Calculations on Ag4Ga2Al3 (P3m1) with r2SCAN yield an interband ε2 (3 eV) of 9.6 and an interband ε2 (5 eV) of 2.5.

With r2SCAN+rVV10, we obtain for Rb5CeO4 (Cmmm) an interband ε2 (3 eV) of 1.3 and an interband ε2 (5 eV) of 1.4.

With r2SCAN, we obtain for BaPt2ZnSn (I-4m2) an interband ε2 (3 eV) of 9.9 and an interband ε2 (5 eV) of 5.0.

Calculations on Ca3Zn8In3 (Immm) with r2SCAN yield an interband ε2 (3 eV) of 9.0 and an interband ε2 (5 eV) of 4.7.

With r2SCAN, we obtain for 6H-perovskite Ba3ZrIr2O9 an interband ε2 (0.5 eV) of 1.0, an interband ε2 (0.75 eV) of 2.1, an interband ε2 (1 eV) of 4.1, an interband ε2 (1.25 eV) of 3.4, an interband ε2 (1.5 eV) of 1.6 and an interband ε2 (2 eV) of 3.4.

With r2SCAN, we obtain for Ba2SrAg2 (P4/mbm) an interband ε2 (0.5 eV) of 57, an interband ε2 (0.75 eV) of 45, an interband ε2 (1 eV) of 36, an interband ε2 (1.25 eV) of 22, an interband ε2 (1.5 eV) of 15 and an interband ε2 (2 eV) of 7.2.

Calculations on Nd3S4 (I-43d) with r2SCAN yield an interband ε2 (0.5 eV) of 12, an interband ε2 (0.75 eV) of 3.0, an interband ε2 (1 eV) of 4.9, an interband ε2 (1.25 eV) of 9.3, an interband ε2 (1.5 eV) of 2.3 and an interband ε2 (2 eV) of 3.2.

With r2SCAN, we obtain for Ru2ZrAl (P4/mmm) an interband ε2 (3 eV) of 20 and an interband ε2 (5 eV) of 13.

Calculations on Nb4SnB2As (P-6m2) with r2SCAN yield an interband ε2 (0.5 eV) of 26, an interband ε2 (0.75 eV) of 30, an interband ε2 (1 eV) of 24, an interband ε2 (1.25 eV) of 30, an interband ε2 (1.5 eV) of 26 and an interband ε2 (2 eV) of 19.

With r2SCAN, we obtain for Sr2AuAl3 (Fmmm) an interband ε2 (3 eV) of 9.3 and an interband ε2 (5 eV) of 4.8.

With r2SCAN, we obtain for Ca6AgAl (I4/mmm) an interband ε2 (0.5 eV) of 71, an interband ε2 (0.75 eV) of 35, an interband ε2 (1 eV) of 21, an interband ε2 (1.25 eV) of 21, an interband ε2 (1.5 eV) of 9.2 and an interband ε2 (2 eV) of 4.2.

With r2SCAN, we obtain for RuCuAl2 (P4/mmm) an interband ε2 (0.5 eV) of 22, an interband ε2 (0.75 eV) of 23, an interband ε2 (1 eV) of 12, an interband ε2 (1.25 eV) of 12, an interband ε2 (1.5 eV) of 14 and an interband ε2 (2 eV) of 18.

Calculations on Mg2NiRuSb2 (Ibam) with r2SCAN yield an interband ε2 (0.5 eV) of 40, an interband ε2 (0.75 eV) of 21, an interband ε2 (1 eV) of 21, an interband ε2 (1.25 eV) of 16, an interband ε2 (1.5 eV) of 12 and an interband ε2 (2 eV) of 9.6.

With r2SCAN, we obtain for LaMg5 (Cmmm) an interband ε2 (0.5 eV) of 51, an interband ε2 (0.75 eV) of 51, an interband ε2 (1 eV) of 47, an interband ε2 (1.25 eV) of 34, an interband ε2 (1.5 eV) of 28 and an interband ε2 (2 eV) of 21.

Calculations on Y4CSe3 (I4/mmm) with r2SCAN yield an interband ε2 (3 eV) of 4.5 and an interband ε2 (5 eV) of 7.6.

Calculations on TiMoC2 (R3m) with r2SCAN yield an interband ε2 (3 eV) of 25 and an interband ε2 (5 eV) of 12.